DFT results

## As2 Cs2 Ni1 in Cmcm, No. 63
r²SCAN+rVV10 results
volume of the unit cell: 623.8 Å³
number of formula units Z: 4

## C₈H₈Br₂Pt in P2₁/c, No. 14
r²SCAN+rVV10 results
volume of the unit cell: 887.7 Å³
number of atoms in the cell: 76

## Zr2Ni in I4/mcm
PET-MAD-S 1.6 (machine-learned potential) results
volume of the unit cell: 222.5 Å³
number of atoms in the cell: 12

## Au1 Li1 Sn1 in P6₃/mmc, No. 194
MACE-MPA-0 (machine-learned potential) results
volume of the unit cell: 117.8 Å³
number of atoms in the cell: 6
volume per atom: 19.63 Å³